PET-MAD-S 1.6 (machine-learned potential) predicts that AgMgAuSn (F-43m) has a unit-cell volume (16 atoms) of 307.4 Å³.

r²SCAN+rVV10 predicts that SmYGeBr2 (P3m1) has a unit-cell volume of 147.5 Å³, a number of formula units Z of 1 and a volume per atom of 29.50 Å³.

MACE-MPA-0 (machine-learned potential) predicts that AuZn (Pnma) has a unit-cell volume of 140.0 Å³ and a number of formula units Z of 4.

r²SCAN+rVV10 gives RbTl2Bi3Te6 (P-3m1) a unit-cell volume (12 atoms) of 430.6 Å³.